At the r²SCAN level, monoclinic Sr2MoW3S12 (C2) shows a unit cell volume of 857.5 Å³ and a number of formula units Z of 2.
At the r2SCAN+rVV10 level, rhombohedral CrGe3Te2 (R-3m) shows a cell volume V (hexagonal axes) of 901.4 Å³ and a number of formula units Z of 6.